| Crystal | Symmetry | Theory | Cell volume V (6 atoms) [Å³] | Volume per atom [Å³] |
|---|---|---|---|---|
| Ba₂BiLi₂Sb | P-6m2 | PET-OMat-S (machine-learned potential) | 199.5 | 33.25 |